Calculated properties

We ran r2SCAN on Ca3Pd2P3 [Cmcm] and found that its energy above hull is 17 meV/atom, its cohesive energy is 4.23 eV/atom, its states at Fermi level is 0.30 per eV per atom, its unenhanced Sommerfeld coefficient is 5.68 mJ/(mol K²) and its density is 4.39 g/cm³.